Ni3Ga (Pm-3m, Cu3Au type) | lab-measured | Sommerfeld coefficient 24 mJ/(mol K²)
Rh (from heat capacity above 10 K) | lab-measured | Sommerfeld coefficient 4.85 mJ/(mol K²)
Eu | lab-measured | Sommerfeld coefficient 5.8 mJ/(mol K²)
URu2Si2 (C/T extrapolated to 0 K) | lab-measured | Sommerfeld coefficient 180 mJ/(mol K²)
Ti | lab-measured | Sommerfeld coefficient 3.31 mJ/(mol K²)
Ce3In (Pm-3m, Cu3Au type, approximate, magnetic C/T extrapolated to 0 K, phonons subtracted) | lab-measured | Sommerfeld coefficient 1520 mJ/(mol K²)
YbAlB4 (β) | lab-measured | Sommerfeld coefficient 130.2 mJ/(mol K²)
Sc0.759In0.241 (P63/mmc, DO19, in 9.98 T field, spin fluctuations quenched) | lab-measured | Sommerfeld coefficient 10.8 mJ/(mol K²)
Nb3Sn | lab-measured | Sommerfeld coefficient 44 mJ/(mol K²)
SmTi2Al20 (Fd-3m, CeCr2Al20 type, in ordered state below 6.5 K) | lab-measured | Sommerfeld coefficient 150 mJ/(mol K²)
CePd0.9Ni0.1Al (value approached at low temperature) | lab-measured | Sommerfeld coefficient 1100.1 mJ/(mol K²)
UBe13 | lab-measured | Sommerfeld coefficient 1180.1 mJ/(mol K²)
Au (low-temperature linear term, rough value) | lab-measured | Sommerfeld coefficient 0.669 mJ/(mol K²)
Ba (low-temperature linear term, rough value) | lab-measured | Sommerfeld coefficient 2.72 mJ/(mol K²)
V | lab-measured | Sommerfeld coefficient 9.25 mJ/(mol K²)
Bi | lab-measured | Sommerfeld coefficient 0.008 mJ/(mol K²)